Task: estimate the DFT (PBEsol) result for AuSr2O2I (space group #166).
Answer: bulk elastic modulus 49 GPa